Q: What does DFT (PBEsol) give for Ga1 Sn3 (space group Fm-3m)?
A: The unit cell volume (Z = 4) is 394.9 Å³.